HgCuK4O4 in Imma; r2SCAN+rVV10 (remark: the magnetic order is undecided); net magnetization 0.1 μB/atom
ScI3O9 in R-3; r2SCAN+rVV10; net magnetization 0.0 μB/atom
In3Rb2 in I4/mmm; r2SCAN+rVV10; net magnetization 0.0 μB/atom
ordered Mg0.5Cd0.5S in Pna2_1; r2SCAN; net magnetization 0.0 μB/atom